Simulation summary

crystal & symmetry & case & method & result & experiment \\
\hline
AgAlTe2 & I-42d & on the r2SCAN+rVV10 structure & an optimally tuned hybrid with spin-orbit coupling & calculated Eg (direct) 2.34 eV & band gap 2.27 eV (chalcopyrite, direct) \\
CsK2AgO2 & I4/mmm & - & HSE06 & calculated Eg (direct) 2.95 eV; calculated Eg (with SOC) 2.75 eV & - \\